Calculated properties

1. TaMoS3Se (space group No. 156), neutral Mo-on-S antisite (Mo_S) (site 3 of 6), supercell of 36 atoms: DFT-HSE06 near-Fermi-level density of states (DOS, window half-width ≈ 0.4 eV) 0.267 states/eV per atom
2. BaMo3As3 (space group No. 176): DFT-r2SCAN PDOS(EF) of barium 5d orbitals per eV per atom of Ba 0.22, PDOS(EF) of molybdenum 4d orbitals per eV per atom of Mo 0.80, PDOS(EF) of arsenic 4s orbitals per eV per atom of As 0.009, PDOS(EF) of arsenic 4p orbitals per eV per atom of As 0.49
3. C10H8N2Se (space group No. 2): r²SCAN+rVV10 ratio of bulk modulus to shear modulus 1.88, longitudinal wave velocity 3.43 km s⁻¹, transverse sound velocity 1.91 km s⁻¹, average sound velocity 2.13 km s⁻¹, Debye temperature 292 K, amorphous limit of the lattice thermal conductivity 0.86 W/m-K
4. Y3RhPt2Zn2Sn (space group Amm2): DFT-r2SCAN elastic tensor component C11 130 GPa, elastic tensor component C12 101 GPa, elastic tensor component C13 93.3 GPa, elastic tensor component C22 148 GPa, elastic tensor component C23 88.5 GPa, elastic tensor component C33 157 GPa